Computed values

formula; symmetry; functional; result
ReNi₂Zn; Pmmm, no. 47; PBE; "volume of the conventional unit cell (Z = 1) 50.44 Å³; volume per atom 12.61 Å³"
NaLaHfTiO₆; F4̄3m, no. 216; r2SCAN; unit cell volume (Z = 4) 501.8 Å³
TiPtO4; P2/m; r2SCAN+D3(BJ); "volume of the conventional unit cell 63.97 Å³; number of formula units Z 1; volume per atom 10.66 Å³"
Tl3WO3F3; P21; r2SCAN+rVV10; "unit cell volume 355.2 Å³; number of atoms in the cell 20; volume per atom 17.76 Å³"